First-principles data

When Cs$_{2}$CaSn$_{2}$S$_{4}$ in C2/m, monoclinic is calculated with r2SCAN+rVV10, the electron effective mass is 0.52 electron masses.
We ran r2SCAN on Li4Tm3YS8 in R-3m and found that its electron effective mass is 0.52 electron masses.
When NaYZn$_{2}$F$_{8}$ in I422, tetragonal is calculated with r2SCAN, the electron effective mass is 0.59 electron masses.
When LiMnSnS$_{4}$ in Imma, orthorhombic is calculated with r2SCAN, the electron effective mass is 0.61 electron masses.
We ran r2SCAN on sodium tetrahydroxidozincate (Na$_{2}$Zn(OH)$_{4}$) in P2$_{1}$/c, monoclinic and found that its electron effective mass is 0.46 electron masses.
When Mg$_{2}$AgBr$_{5}$ in Cmcm, orthorhombic is calculated with r2SCAN+D3(BJ), the electron effective mass is 0.36 electron masses.
When MnF2 in Fm-3m is calculated with r2SCAN+U, the electron effective mass is 0.49 electron masses.
When Ba$_{2}$HgSe$_{2}$F$_{2}$ in P$\bar{4}$m2, tetragonal is calculated with GLLB-SC, the electron effective mass is 0.37 electron masses.
We ran r2SCAN on Cu$_{2}$ZrSe$_{2}$S in C2/m, monoclinic and found that its electron effective mass is 0.69 electron masses.
We ran r2SCAN+rVV10 on C$_{6}$H$_{5}$BrN$_{2}$O in P2$_{1}$/c, monoclinic and found that its electron effective mass is 6.50 electron masses.
We ran r2SCAN on Cs3TbF6 in Fm-3m and found that its electron effective mass is 0.49 electron masses.
When Cu6MnTaS8 in P-4m2 is calculated with r2SCAN, the electron effective mass is 11.00 electron masses.
We ran r2SCAN+rVV10 on K$_{3}$Hg$_{2}$Cl$_{7}$ in I4/mmm, tetragonal and found that its electron effective mass is 0.46 electron masses.
We ran r2SCAN+rVV10 on RbSrHgBi in F$\bar{4}$3m, cubic and found that its electron effective mass is 0.20 electron masses.
We ran LDA on ZrAuGa in F$\bar{4}$3m, cubic and found that its electron effective mass is 0.37 electron masses.
When SrWS4 in I41/a is calculated with r2SCAN, the electron effective mass is 0.91 electron masses.
We ran r2SCAN on Rb$_{2}$TcF$_{6}$ in P$\bar{3}$m1, trigonal and found that its electron effective mass is 44.00 electron masses.
We ran r2SCAN on CaNbO$_{4}$ in P$\bar{1}$, triclinic and found that its electron effective mass is 2.80 electron masses.
We ran r2SCAN on LiMgFeO3 in Imm2 (-0.75% uniaxial strain along [001]) and found that its electron effective mass is 3.17 electron masses.
When Rb$_{2}$In$_{2}$As$_{2}$O in C2/m, monoclinic is calculated with r2SCAN+rVV10, the electron effective mass is 0.18 electron masses.
When RbNaTe in P4/nmm, tetragonal is calculated with r2SCAN, the electron effective mass is 0.24 electron masses.
We ran r2SCAN+U on dipotassium hexafluoronickelate (K$_{2}$NiF$_{6}$) in Fm$\bar{3}$m, cubic and found that its electron effective mass is 3.50 electron masses.
We ran r2SCAN on CuAu-ordered GaAlAs$_{2}$ and found that its electron effective mass is 0.17 electron masses.
When La2O3 in R-3c is calculated with r2SCAN, the electron effective mass is 0.66 electron masses.
We ran r2SCAN on double perovskite Sr$_{2}$InReO$_{6}$ and found that its electron effective mass is 2.60 electron masses.
When CaBi$_{2}$TiO$_{6}$ in R3, rhombohedral is calculated with r2SCAN, the electron effective mass is 2.40 electron masses.
When CsRb$_{3}$S$_{2}$ in P$\bar{4}$m2, tetragonal is calculated with r2SCAN+rVV10, the electron effective mass is 0.36 electron masses.
When C7H8S in P21 (+3.6% biaxial strain in the (010) plane, other dimensions held) is calculated with EV93, the electron effective mass is 1.84 electron masses.
We ran r2SCAN+rVV10 on PrRb2Cl5 in Pnma and found that its electron effective mass is 3.90 electron masses.
When CaZn$_{7}$O$_{8}$ in P3m1, trigonal is calculated with r2SCAN, the electron effective mass is 0.24 electron masses.
When Rb2InScS4 in P2/m is calculated with mBEEF, the electron effective mass is 0.48 electron masses.
When Rb$_{2}$BiScTe$_{4}$ in P2/m, monoclinic is calculated with r2SCAN+rVV10, the electron effective mass is 0.86 electron masses.